crystal & space group & theory & result \\
\hline
monoclinic Sn6Se11S & Cm & r2SCAN+D3(BJ) & unit cell volume (36 atoms) 935.4 Å³; volume per atom 25.98 Å³ \\
tetragonal W2Ag intermetallic & I4/mmm & PBEsol & unit cell volume 95.38 Å³; number of formula units Z 2 \\
CdHg3ZnSe5 & Imm2 & PET-OMAD-S (machine-learned potential) & unit cell volume 545.3 Å³; number of formula units Z 2 \\
ScAuSn & P-62m & OFR2 & unit cell volume 186.5 Å³; number of formula units Z 3 \\